Calculated properties

amorphous Ga–Ge–Se (5 at.% Ga, 23 at.% Ge and 72 at.% Se) by r²SCAN+rVV10 (remark: a learned potential made the glass) -> harmonic heat capacity (500 K) 0.317 J/(g K), harmonic heat capacity (600 K) 0.319 J/(g K)